DFT results

[r²SCAN] orthorhombic AgYCaSe₂S (space group Cmcm): distance to the next valence band = 0.04 eV
[r2SCAN+rVV10] orthorhombic Sr₃GeO (space group Imma): distance to the next valence band = 0.00 eV
[r²SCAN] orthorhombic Pd₃Nb₂S₈ (space group Pbam): distance to the next valence band = 0.00 eV
[r2SCAN+rVV10] tetragonal VTl₂RbSe₄ (space group I4̄2m): distance to the next valence band = 0.19 eV
[r²SCAN] orthorhombic strontium carbide (SrC₂) (space group Immm): distance to the next valence band = 0.91 eV
[r²SCAN] orthorhombic cesium tetrafluoroaurate (CsAuF₄) (space group Immm): distance to the next valence band = 0.12 eV
[r²SCAN] monoclinic Cd₂CaK₂O₄ (space group C2/m): distance to the next valence band = 0.00 eV
[r²SCAN] rhombohedral LiZr₂As₃O₁₂ (space group R3̄c): distance to the next valence band = 0.00 eV
[r²SCAN] monoclinic InSbF₆ (space group C2/m): distance to the next valence band = 2.84 eV
[r²SCAN] tetragonal AgLiSO₄ (space group I4̄): distance to the next valence band = 0.37 eV
[r²SCAN] rhombohedral PbMg₃C₄O₁₂ (space group R32): distance to the next valence band = 0.29 eV
[r²SCAN] PrCdAsO (space group P4/nmm): distance to the next valence band = 0.00 eV
[r²SCAN] monoclinic AlAgP₂O₇ (space group P2₁/c): distance to the next valence band = 0.00 eV
[r²SCAN] tetragonal NaHoWO₈Se (space group I4̄): distance to the next valence band = 0.00 eV
[r2SCAN+rVV10] trigonal HgKAsCl₆ (space group P312): distance to the next valence band = 0.36 eV
[r2SCAN+rVV10] triclinic SeF (space group P1): distance to the next valence band = 0.29 eV